Simulation summary

CeCl8Li2Sn (P-1)
functional: r2SCAN+rVV10
3p-projected electron count per Cl site in the occupied bands: 5.4
centre of gravity of the occupied Cl 3p states with respect to the top of the valence band: -2.51 eV

Al2SbAs (I-42d), at 600 K
functional: r2SCAN+rVV10
phononic part of the thermal conductivity: 17 W/(m·K)
κ_L (isotopically pure): 18 W/(m·K)
phonon thermal conductivity for a grain size of 100 nm: 7.5 W/(m·K)
lattice contribution to the thermal diffusivity: 11 mm²/s
constant-volume heat capacity: 1.56 MJ/(m³ K)
heat-capacity-weighted anharmonic phonon linewidth as a percentage of frequency: 0.68